| formula | space group | case | functional | result |
|---|---|---|---|---|
| B2Se4Sr | Cc | - | r²SCAN shifted to the HSE06 gap | direct optical absorption onset E_onset at 1 μm⁻¹ 3.28 eV; calculated absorption onset energy minus bandgap 0.26 eV; direct optical absorption onset E_onset at 10 μm⁻¹ 3.69 eV; direct-transition absorption coefficient α(589 nm) 0.00 per μm; limiting efficiency of a 0.5-micrometre-thick solar cell based on the direct absorption spectrum 2.2 % |
| Sc2Ir3PtSi4 | P-4m2 | - | r²SCAN | N(EF) including spin-orbit coupling 0.34 per eV per atom; SOC-corrected cohesive energy 6.11 eV per atom |
| Au6BaSb2 | P4/mmm | - | r²SCAN | C11 103 GPa; C12 28.0 GPa; C13 64.5 GPa; C33 90.5 GPa; C44 2.8 GPa; C66 4.8 GPa |
| FLa8O31PdTa7 | P1 | (001) surface | r²SCAN | E_surf 1.06 J/m2 |